DFT results

cesium potassium silicide CsKSi2 (space group C2/c, monoclinic) by r2SCAN meta-GGA -> unit cell volume 1177 Å³, number of formula units Z 8
cesium potassium nickel oxide Cs4KNiO4 (space group P2_1/c, monoclinic) by r²SCAN+U -> unit cell volume (Z = 4) 1116 Å³